Calculated properties

DFT (r2SCAN) run on rhombohedral Li4BaTe3 (space group #166) finished: volume of the conventional unit cell (hexagonal axes, Z = 3) = 683.8 Å³, volume per atom = 28.49 Å³
r2SCAN+rVV10 run on RuVO5 (space group P4/nmm) finished: cell volume (Z = 2) = 176.4 Å³, volume per atom = 12.60 Å³